DFT results

| Formula | Symmetry | Functional | Unit cell volume (Z = 2) [Å³] |
|---|---|---|---|
| Ni8As | I4/mmm | DFT-r2SCAN | 194.6 |